DFT results

SrCa4Sn15 (space group P4/mmm) by r²SCAN -> PDOS(E$_{F}$) of strontium 4d orbitals per eV per atom of Sr 0.19, PDOS(E$_{F}$) of calcium 3d orbitals per eV per atom of Ca 0.18, PDOS(E$_{F}$) of tin 5s orbitals per eV per atom of Sn 0.027, PDOS(E$_{F}$) of tin 5p orbitals per eV per atom of Sn 0.21
trigonal lanthanum oxide (0001) with a zircon-type yttrium orthovanadate (110) overlayer by r2SCAN+rVV10 with HSE06 band edges -> valence band lineup (YVO$_{4}$ measured from La$_{2}$O$_{3}$) -1.46 eV, conduction band lineup (YVO$_{4}$ measured from La$_{2}$O$_{3}$) -2.28 eV